formula, symmetry, theory, result
AlScN2, "P3m1, no. 156", PET-OMat-S (machine-learned potential), cell volume 50.38 Å³; number of formula units Z 1; volume per atom 12.59 Å³
BeCa2H2F4, "I-42m, no. 121", r2SCAN+rVV10, cell volume (18 atoms) 234.0 Å³
La2AlSe5, P4/mmm, r2SCAN+rVV10, cell volume (Z = 1) 199.7 Å³
LaYSb2Te2, "P4mm, no. 99", GGA-PBEsol, cell volume 171.8 Å³; number of atoms in the cell 6; volume per atom 28.64 Å³